Calculated properties

ordered Rb1.5K0.5NpTe3 in No. 12
functional: r2SCAN+rVV10
E above hull: 58 meV/atom
E_coh per atom: 3.59 eV per atom
ρ_calc: 5.36 g/cm3
formation energy with SOC: -1.229 eV per atom

CsTlBr3 in No. 148
functional: r2SCAN+rVV10
E above hull: 18 meV/atom
E_coh per atom: 2.80 eV per atom
ρ_calc: 5.01 g/cm3
formation energy with SOC: -1.261 eV per atom

KMn4(PO4)3 in No. 62
functional: r2SCAN+U
E above hull: 0.0 meV/atom
ρ_calc: 3.40 g/cm3

Y2TeS2 in No. 71
functional: r2SCAN+rVV10
E above hull: 15 meV/atom
E_coh per atom: 5.63 eV per atom
ρ_calc: 4.11 g/cm3
formation energy with SOC: -2.162 eV per atom

VOF2 in P1
functional: r2SCAN+U
E above hull: 26 meV/atom
ρ_calc: 3.50 g/cm3
expt.: VOF2 (phase not stated): density 3.396 g/cm³ (293 K, pycnometry)

Cs2WBr6 (cesium hexabromotungstate(IV)) in No. 225
functional: r2SCAN+U+rVV10
E above hull: 0.0 meV/atom
ρ_calc: 5.07 g/cm3

Ca2CdO2Cl2 in No. 12
functional: r2SCAN meta-GGA
E above hull: 24 meV/atom
E_coh per atom: 4.38 eV per atom
ρ_calc: 3.52 g/cm3

CsBeCl3 in C2/m
functional: r2SCAN+rVV10
E above hull: 0.0 meV/atom
E_coh per atom: 3.77 eV per atom
ρ_calc: 3.00 g/cm3

Li5NAt2 in No. 71
functional: r2SCAN meta-GGA
E above hull: 0.0 meV/atom
ρ_calc: 4.46 g/cm3
formation energy with SOC: -0.770 eV per atom

ordered K0.5Li0.5HgI3 in No. 148
functional: r2SCAN+rVV10
E above hull: 41 meV/atom
E_coh per atom: 2.05 eV per atom
ρ_calc: 5.05 g/cm3
formation energy with SOC: -0.766 eV per atom

BaMoCl6 in No. 148
functional: r2SCAN+U+rVV10
E above hull: 48 meV/atom
ρ_calc: 3.29 g/cm3

Ag2AuInBr6 in R3
functional: r2SCAN+rVV10
E above hull: 53 meV/atom
E_coh per atom: 2.72 eV per atom
ρ_calc: 6.17 g/cm3
formation energy with SOC: -0.543 eV per atom

Ga2GeBr6Cl2 in No. 147
functional: r2SCAN+rVV10
E above hull: 38 meV/atom
E_coh per atom: 2.87 eV per atom
ρ_calc: 3.56 g/cm3

K2Zn2Be2Si3O11 in Imma
functional: r2SCAN meta-GGA
E above hull: 0.0 meV/atom
E_coh per atom: 5.52 eV per atom
ρ_calc: 3.32 g/cm3

C12H8CuMo3N4O11 in P-1
functional: r2SCAN+rVV10
E above hull: 223 meV/atom
E_coh per atom: 5.40 eV per atom
ρ_calc: 2.88 g/cm3

CsCoRuF6 in P-1
functional: r2SCAN+U
E above hull: 30 meV/atom
ρ_calc: 4.66 g/cm3

Cu3Mg(OH)6Cl2 in No. 166
functional: r2SCAN meta-GGA
E above hull: 0.0 meV/atom
E_coh per atom: 3.81 eV per atom
ρ_calc: 3.43 g/cm3

CaCrF5 in No. 15
functional: r2SCAN+U
E above hull: 7 meV/atom
ρ_calc: 3.14 g/cm3

C8H18N4O4 in No. 14
functional: r2SCAN+rVV10
E above hull: 417 meV/atom
E_coh per atom: 4.07 eV per atom
ρ_calc: 1.46 g/cm3

ThZrF8 in No. 14
functional: r2SCAN meta-GGA
E above hull: 0.0 meV/atom
E_coh per atom: 6.12 eV per atom
ρ_calc: 5.53 g/cm3
formation energy with SOC: -4.255 eV per atom

Pb2In3PaSe6 in No. 12
functional: r2SCAN+rVV10
E above hull: 41 meV/atom
E_coh per atom: 3.91 eV per atom
ρ_calc: 6.87 g/cm3
formation energy with SOC: -0.777 eV per atom

PbCdIn2I6 in No. 146
functional: r2SCAN+rVV10
E above hull: 76 meV/atom
E_coh per atom: 2.41 eV per atom
ρ_calc: 5.21 g/cm3
formation energy with SOC: -0.529 eV per atom

Li3TbY2S6 in No. 12
functional: r2SCAN meta-GGA
remark: 4f levels left out
E above hull: 0.0 meV/atom
ρ_calc: 3.71 g/cm3

RaPbSi2O6 in No. 63
functional: r2SCAN meta-GGA
E above hull: 0.0 meV/atom
E_coh per atom: 5.86 eV per atom
ρ_calc: 6.00 g/cm3
formation energy with SOC: -2.768 eV per atom